First-principles data

r2SCAN gives Pt3PbBi4 (P63/mmc) a magnetic moment per atom of 0.00 μB/atom.
r2SCAN gives MoPN (P63mc) an enthalpy of formation of -0.56 eV per atom.